DFT results

Compound & Symmetry & Theory & Result \\
\hline
ClF3 & Pnma & r²SCAN+rVV10 & unit cell volume 221.1 Å³; number of formula units Z 4; volume per atom 13.82 Å³ \\
Mn2Pt3C & P4332 & DFT (PBE) & unit-cell volume 320.6 Å³; number of formula units Z 4 \\
RuCoPtAl$_{3}$ & #99 & DFT (PBE) & unit-cell volume (Z = 1) 79.75 Å³ \\
LiCuInAlTe$_{4}$ & #82 & PET-MAD-S 1.6 (machine-learned potential) & volume of the unit cell 478.7 Å³; number of formula units Z 2 \\
HfZr$_{5}$C$_{6}$ & #12 & DFT (r2SCAN) & conventional cell volume 311.5 Å³; number of formula units Z 2 \\
Hf2Se3 & C2/m & SevenNet-0 (machine-learned potential) & volume of the unit cell 450.1 Å³; number of atoms in the cell 20 \\
Li$_{2}$SrTa$_{2}$S$_{7}$ & #139 & MACE-MPA-0 (machine-learned potential) & unit cell volume 524.3 Å³; number of formula units Z 2 \\
CuNbO$_{3}$F & #2 & r²SCAN+U & volume of the unit cell (12 atoms) 150.0 Å³; volume per atom 12.50 Å³ \\
Cs3RbBr4F4 & Amm2 & DFT (r2SCAN) & unit-cell volume 719.0 Å³; number of formula units Z 2 \\
Co$_{4}$Al$_{3}$Ga$_{5}$ & #215 & DFT (PBEsol) & unit cell volume 174.5 Å³; number of formula units Z 1 \\
NbAs & #187 & r²SCAN+rVV10 & unit cell volume (Z = 1) 34.90 Å³ \\
TiV$_{3}$C$_{4}$ & #25 & DFT (LDA) & cell volume V (8 atoms) 90.33 Å³ \\
La$_{9}$Bi$_{5}$O$_{5}$ & #85 & r²SCAN+rVV10 & cell volume (Z = 2) 1043 Å³ \\
GaAl$_{2}$N$_{3}$ & #156 & DFT (r2SCAN) & volume of the conventional unit cell (6 atoms) 64.49 Å³ \\
TiTe2 & Fd-3m & BLYP & conventional cell volume 1518 Å³; number of formula units Z 16; volume per atom 31.62 Å³ \\
Hg$_{3}$P$_{2}$ & #224 & PBE+D3 & volume of the conventional unit cell (Z = 2) 249.2 Å³; volume per atom 24.92 Å³ \\